At the r2SCAN+rVV10 shifted to the HSE06 gap level, chalcopyrite MgSnAs2 [I-42d, No. 122] shows a theoretical absorption threshold measured from the band-gap energy of 0.11 eV, a lowest photon energy with direct absorption coefficient α_dir ≥ 10 μm⁻¹ of 2.29 eV, an absorption coefficient at 589 nm from direct transitions of 6.5 per μm and a theoretical maximum power conversion efficiency of a 0.5 μm thick solar cell from direct absorption of 29.8 %.
According to r2SCAN+rVV10, CaSn2S5 [P-1, No. 2] has a nearest-neighbour bond length d(Sn–S) of 2.38 Å and a nearest-neighbour bond length d(Ca–S) of 2.82 Å.
According to DFT-r2SCAN, CaPdGa2Al [Imm2, No. 44] has a product of resistivity and electron mean free path along the least favourable axis of 12.3 ×10⁻¹⁶ Ω m².
According to DFT-r2SCAN, Ga4NP2As [R3m] has a lowest zone-center optical phonon frequency (negative if imaginary) of 60.22 1/cm.
According to r2SCAN+rVV10, KLaTiS4 [P2_1/m, No. 11] has an energy above the hull (EAH) of 21 meV per atom, a cohesive energy (E_coh) of 5.10 eV atom⁻¹ and a density ρ of 3.15 g/cc.
According to DFT-r2SCAN, Mg2Pt2Sn [Immm, No. 71] has an unscreened plasma energy of the conduction electrons of 6.37 eV, a lowest principal unscreened plasma frequency of 4.79 eV, a lowest bulk plasmon energy of 15.26 eV, a −Re(ε)/Im(ε) at a wavelength of 633 nm of 0.50 and an absorptance averaged over the solar spectrum in the opaque limit of 39 %.
According to r2SCAN+rVV10, Ag2InAsSe4 [P1] has a ΔE_f of -0.28 eV atom⁻¹.
According to DFT-HSE06, Cs2AuBi [Cmcm] (+3% biaxial strain in the (001) plane, other dimensions held) has an average distance from each atom to its closest neighbor of 3.266 Å, a d_min(Bi–first shell) of 2.757 Å and a maximum distance from Bi to its first-shell neighbors of 2.757 Å.